{"compound": "rhombohedral Rh3IrB3", "space_group": "R-3, No. 148", "method": "DFT (r2SCAN)", "Rh 4d electron count per atom (filled states)": 8.2, "E_F-referenced center of mass of the occupied Rh 4d partial DOS [eV]": -3.10, "Ir 5d electron count per atom (filled states)": 7.8, "E_F-referenced center of mass of the occupied Ir 5d partial DOS [eV]": -4.18, "B 2p electron count per atom (filled states)": 2.4, "E_F-referenced center of mass of the occupied B 2p partial DOS [eV]": -5.40}
{"compound": "NbIr3In2", "space_group": "P4/mmm", "method": "DFT (r2SCAN)", "Nb 4d electron count per atom (filled states)": 4.0, "E_F-referenced center of mass of the occupied Nb 4d partial DOS [eV]": -3.07, "Ir 5d electron count per atom (filled states)": 8.1, "E_F-referenced center of mass of the occupied Ir 5d partial DOS [eV]": -2.88, "In 5s electron count per atom (filled states)": 1.0, "E_F-referenced center of mass of the occupied In 5s partial DOS [eV]": -7.19}